Crystal; Symmetry; System; Functional; Remark; Result; observed
Ga2Al3As5; R3m, No. 160; -; DFT-PBEsol; doubtful; "relative permittivity εr (electronic contribution, averaged over directions) 11.08; isotropic average of the lattice thermal conductivity tensor at 300 K 31.96 W/mK; basal-plane (⊥ c) lattice thermal conductivity at T = 300 K 36.54 W/mK; lattice thermal conductivity κL along c at 300 K 22.82 W/mK; isotropic average of the lattice thermal conductivity tensor at 300 K in the absence of isotopic disorder 32.25 W/mK; static refractive index n(0) averaged over directions 3.329"; -
Ba3Ag2PuO9; P-3m1, No. 164; -; DFT-r2SCAN; -; "5f orbital population per Pu atom (occupied states) 4.8; centroid of the occupied Pu 5f PDOS (EF = 0) -3.00 eV; 2p orbital population per O atom (occupied states) 4.9; centroid of the occupied O 2p PDOS (EF = 0) -3.09 eV"; -
Cs2Te2; Pbam, No. 55; point defect As_Te; r2SCAN+rVV10 with HSE06 band edges; -; "zero-phonon line energy E_ZPL for capture of a hole by the defect with charge -1 0.93 eV; Franck-Condon shift dFC for capture of a hole by a center of charge -1 0.31 eV; mean phonon energy ħω for hole capture at q = -1 12 meV; lower-bound estimate of the Huang–Rhys parameter S for hole trapping in charge state -1 25.4; classical hole capture barrier (q = -1) 0.31 eV; emission maximum assuming radiative hole capture by a center of charge -1 0.62 eV"; -
MnAl3; I4/mmm, No. 139; -; DFT-r2SCAN; -; "modulus of rigidity 72.3 GPa; elastic modulus 166 GPa; ν 0.15; calculated density 3.92 g cm⁻³; K 79.5 GPa; elastic anisotropy (universal index) 0.12"; MnAl3 (phase not stated): density = 3.896 g/cm³ (X-ray)
SrB4S7; Pmn21; (110) surface, ending in S over Sr; DFT-r2SCAN; -; out-of-plane displacement of outer sulfur atoms (positive away from the slab centre) 0.15 angstrom; -
Pd2ZnIn; P4/mmm, No. 123; -; DFT-r2SCAN; -; (ρλ)_max (worst transport axis) 9.60 ×10⁻¹⁶ Ω m²; -
La2Ir3PdSb4; P-4m2, No. 115; -; DFT-r2SCAN; -; "5d orbital population per La atom (occupied states) 2.2; centroid of the occupied La 5d PDOS (EF = 0) -2.56 eV; 4f orbital population per La atom (occupied states) 0.2; centroid of the occupied La 4f PDOS (EF = 0) -1.77 eV; 5d orbital population per Ir atom (occupied states) 8.2; centroid of the occupied Ir 5d PDOS (EF = 0) -2.91 eV"; -
TlPuTiCl6; C2/c, No. 15; -; r2SCAN+U+rVV10; -; "hole effective mass at 10 degrees from the direction perpendicular to the bc plane 16 m_e; hole mass along the b-axis 29 m_e; hole effective mass mh* at 10° from [001] 36 m_e"; -
Ti4NiZn; P4/mmm, No. 123; -; DFT-r2SCAN; -; "stiffness matrix element C11 221 GPa; stiffness matrix element C12 76.9 GPa; stiffness matrix element C13 117 GPa; stiffness matrix element C33 154 GPa; stiffness matrix element C44 88.4 GPa; stiffness matrix element C66 59.2 GPa"; -
MgZn2N2; P-3m1, No. 164; biaxially strained by +1% in the (0001) plane; sX-LDA; -; calculated electronic band gap 1.23 eV; -
LaCr3; P21/m, No. 11; -; DFT-r2SCAN; -; enthalpy of formation 0.10 eV per atom; -
La11Ru12C18; I-43m, No. 217; -; DFT-r2SCAN; -; calculated electronic band gap 0.00 eV; -